Calculations on Sr3Ca (Pmmm) with DFT (r2SCAN) yield a cohesive energy of 1.85 eV/atom and a density of 2.37 g/cm³.
With r²SCAN+rVV10, we obtain for YAgNpS4 (Imma) a cohesive energy of 5.18 eV/atom and a density of 5.31 g/cm³.
Calculations on SnV4Se8 (F-43m) with DFT (r2SCAN) yield a cohesive energy of 4.10 eV/atom and a formation energy with spin-orbit coupling of -0.859 eV/atom.